Simulation summary

Crystal	Symmetry	Theory	Result
Mg₂In₃Ga₄	C2/c	DFT-r2SCAN	worst-axis resistivity scaling figure of merit ρ_0 × λ 16.7 ×10⁻¹⁶ Ω m²
ZrNi₂Si₂	P4/nmm	DFT-r2SCAN	worst-axis resistivity scaling figure of merit ρ_0 × λ 28.9 ×10⁻¹⁶ Ω m²
Ti₄ZnAlO₂	P-6m2	DFT-r2SCAN	worst-axis resistivity scaling figure of merit ρ_0 × λ 55.6 ×10⁻¹⁶ Ω m²; spin polarization P of the electric current 13 %
Sr2IrPt3Sn4	P-4m2	DFT-r2SCAN	worst-axis resistivity scaling figure of merit ρ_0 × λ 79.3 ×10⁻¹⁶ Ω m²
Ni₂PdSi₄	R-3m	DFT-r2SCAN	worst-axis resistivity scaling figure of merit ρ_0 × λ 44.7 ×10⁻¹⁶ Ω m²
Pt₈Ge	I4/mmm	DFT-r2SCAN	worst-axis resistivity scaling figure of merit ρ_0 × λ 7.51 ×10⁻¹⁶ Ω m²
CaPt₂Ga₂	I4/mmm	DFT-r2SCAN	worst-axis resistivity scaling figure of merit ρ_0 × λ 18.4 ×10⁻¹⁶ Ω m²
Zr₂Mo₃Si₄	Pnma	DFT-r2SCAN	worst-axis resistivity scaling figure of merit ρ_0 × λ 40.5 ×10⁻¹⁶ Ω m²
IrCuZn₄	Cmcm	DFT-r2SCAN	worst-axis resistivity scaling figure of merit ρ_0 × λ 24.8 ×10⁻¹⁶ Ω m²
YPd2O4	I41/a	DFT-r2SCAN	worst-axis resistivity scaling figure of merit ρ_0 × λ 771 ×10⁻¹⁶ Ω m²
V₄Mn₃Ni	Pmmm	DFT-r2SCAN	worst-axis resistivity scaling figure of merit ρ_0 × λ 12.8 ×10⁻¹⁶ Ω m²; spin polarization P of the electric current -64 %
Mg₃Ir₃Cu₂B	P-62m	DFT-r2SCAN	worst-axis resistivity scaling figure of merit ρ_0 × λ 22.3 ×10⁻¹⁶ Ω m²
ZrCu6Si2	P4/mmm	DFT-r2SCAN	worst-axis resistivity scaling figure of merit ρ_0 × λ 13.5 ×10⁻¹⁶ Ω m²
SrAg₃In	Cm	DFT-r2SCAN	worst-axis resistivity scaling figure of merit ρ_0 × λ 27.7 ×10⁻¹⁶ Ω m²
Mn2Pd3	I4/mmm	DFT-r2SCAN	worst-axis resistivity scaling figure of merit ρ_0 × λ 24.1 ×10⁻¹⁶ Ω m²
Ti₅Pd₉P₇	Amm2	DFT-r2SCAN	worst-axis resistivity scaling figure of merit ρ_0 × λ 77.7 ×10⁻¹⁶ Ω m²
La₂Pd₂Pt₆P	Amm2	DFT-r2SCAN	worst-axis resistivity scaling figure of merit ρ_0 × λ 33.8 ×10⁻¹⁶ Ω m²
Ba₃PdIn₂	C2/c	DFT-r2SCAN	worst-axis resistivity scaling figure of merit ρ_0 × λ 90.2 ×10⁻¹⁶ Ω m²
MoCoPt₆	C2/m	DFT-r2SCAN	worst-axis resistivity scaling figure of merit ρ_0 × λ 15.0 ×10⁻¹⁶ Ω m²; spin polarization P of the electric current 8 %
YIr₄Ge₆	I-42m	DFT-r2SCAN	worst-axis resistivity scaling figure of merit ρ_0 × λ 322 ×10⁻¹⁶ Ω m²
Mg₃ZnGa₂	Cmmm	DFT-r2SCAN	worst-axis resistivity scaling figure of merit ρ_0 × λ 8.81 ×10⁻¹⁶ Ω m²